Computed values

U2O2Cl5 (Cmmm, No. 65) was studied in PBEsol, where its unit-cell volume (Z = 2) equals 464.7 Å³.